According to LAK, C26H10F2N4S2 [P-1] (at 2 GPa) has a theoretical band gap of 0.52 eV. At the DFT-r2SCAN level, MoRhP2 [P63/mmc] shows a width of hyperbolic range of 0.00 eV and a mean interband ε2 from 800 to 2500 nm of 16. According to r2SCAN+rVV10, P-6m2 TaN(11-20) on Pmc21 ScAlN2(100) [wurtzite (11-20)] has a shortest distance across of 2.05 Å and an interface dipole of 0.09 eV. According to r2SCAN+rVV10, Pm-3m YZn(110) on Pnma Pd3B(010) has a work of separation of 3.77 J/m², a shortest distance across of 2.42 Å and a contact potential of -0.735 eV. At the DFT-r2SCAN level, MnAu3Ga [Cmcm] shows a quadrupole coupling size (Ga) of 4.56 MHz and a highest NQR line (Ga) of 2.39 MHz. At the DFT-HSE06 level, Pd3NiLa2As4 [P-4m2] shows a theoretical band gap of 0.00 eV. At the DFT-r2SCAN level, CsCl-type FeSi (+1% biaxial strain in the (110) plane) (remark: doubtful) shows a mean Fermi velocity of 1.514 10⁵ m/s. According to DFT-r2SCAN, Al3BN4 [Cm] has a percent change of axes for 1 percent of volume (a) of 0.31, a percent change of axes for 1 percent of volume (b) of 0.38 and a percent change of axes for 1 percent of volume (c) of 0.30.